{"compound": "monoclinic La6Ge2SiSe3", "space_group": "#12", "method": "r2SCAN+rVV10", "bulk elastic modulus [GPa]": 63}
{"compound": "hexagonal FrAs4O6Cl", "space_group": "#191", "method": "r2SCAN+rVV10", "mean net atomic charge of Fr from Bader analysis [e]": 0.93, "mean net atomic charge of As from Bader analysis [e]": 1.78, "mean net atomic charge of O from Bader analysis [e]": -1.21, "mean net atomic charge of Cl from Bader analysis [e]": -0.76}
{"compound": "hexagonal aluminum selenite", "space_group": "#176", "system": "(11-22) surface, O (out of SeO) termination above 2 O (out of 3 O), SeO, 2 Al (out of Al2SeO), SeO (out of Al2SeO), O (out of 3 O), Se (out of SeO) and 3 O, from the bulk band edges", "method": "r2SCAN", "surface ionization potential [eV]": 7.25}
{"compound": "hexagonal CaZr3N4", "space_group": "#194", "method": "r2SCAN", "T_vis of a 10 nm film [%]": 84, "bandwidth of hyperbolic dispersion [eV]": 0.27, "⟨ε2^inter⟩ (800–2500 nm)": 15}
{"compound": "monoclinic Na5Zr2F13", "space_group": "#12", "system": "valence-band holes", "method": "HSE06+SOC", "remark": "The holes are so heavy that they may hop rather than move in bands, which the calculation assumes", "Seebeck coefficient α for a doping density of 1e+18/cm³ at 600 K [μV K⁻¹]": 824, "Seebeck coefficient α for a doping density of 1e+19/cm³ at 600 K [μV K⁻¹]": 626, "Seebeck coefficient α for a doping density of 1e+20/cm³ at 600 K [μV K⁻¹]": 428, "Seebeck coefficient α for a doping density of 1e+21/cm³ at 600 K [μV K⁻¹]": 227}
{"compound": "monoclinic Cd2Zn", "space_group": "#12", "method": "PBEsol", "Debye temperature from elastic wave velocities [K]": 145.5}
{"compound": "triclinic Y6Bi17PtO36", "space_group": "#1", "method": "r2SCAN", "remark": "the magnetic order is undecided", "magnetic moment per atom [μB/atom]": 0.02}
{"compound": "orthorhombic AgAl11O17", "space_group": "#40", "method": "r2SCAN shifted to the HSE06 gap", "static refractive index n(0)": 1.65, "optical permittivity ε_opt": 2.73, "index of refraction n for 589 nm light": 1.67, "birefringence in the long-wavelength limit": 0.010, "birefringence Δn at 589 nm": 0.012, "Abbe's number": 68}
{"compound": "rhombohedral Al3C", "space_group": "#166", "method": "r2SCAN", "bulk elastic modulus [GPa]": 123}
{"compound": "monoclinic Cs3TmBi2S6", "space_group": "#12", "method": "r2SCAN+rVV10", "electric field gradient Vzz at Bi [×10²¹ V/m²]": -1.00, "electric field gradient asymmetry η at the bismuth nucleus": 0.21, "Bi NQCC (absolute value) [MHz]": 10.2, "highest pure quadrupole resonance frequency of bismuth [MHz]": 1.69}
{"compound": "trigonal Ba6NiCu", "space_group": "#163", "method": "PET-OMat-S (machine-learned potential)", "wavenumber of the lowest-lying optical phonon at the Brillouin zone centre (negative if imaginary) [cm-1]": 23.69}
{"compound": "monoclinic ordered In0.6Ga0.4P0.8As0.2", "space_group": "#8", "system": "Sn replacing Ga (site 2 of 2), 1 out of 6", "method": "r2SCAN", "calculated max. energy gap near EF [eV]": 0.869, "calculated HOMO-LUMO gap [eV]": 0.000}
{"compound": "cubic Li2Te(110)/cubic Li2AgSb(100) junction, coincidence cell 3", "method": "r2SCAN+rVV10", "interface separation energy [J/m^2]": 0.498, "smallest cross-interface atomic separation [Å]": 2.66, "dipole-induced potential shift at the interface [eV]": 0.202}
{"compound": "orthorhombic CsGeF5", "space_group": "#74", "method": "r2SCAN", "calculated minimum vertical gap between the valence and conduction bands [eV]": 6.44}
{"compound": "orthorhombic Ba2Bi2O7", "space_group": "#74", "system": "N replacing O, defect on 4e at 0, 0.25, 0.85, at the chemical potentials of the phases the host would decompose to", "method": "r2SCAN with HSE06 band edges", "remark": "further charges may be stable", "defect formation energy with EF halfway between the VBM and CBM [eV]": 3.33}
{"compound": "tetragonal Mg4RhAg3", "space_group": "#123", "method": "r2SCAN", "elastic stiffness constant C11 [GPa]": 118, "elastic stiffness constant C12 [GPa]": 66.9, "elastic stiffness constant C13 [GPa]": 64.2, "elastic stiffness constant C33 [GPa]": 104, "elastic stiffness constant C44 [GPa]": 58.8, "elastic stiffness constant C66 [GPa]": 56.7}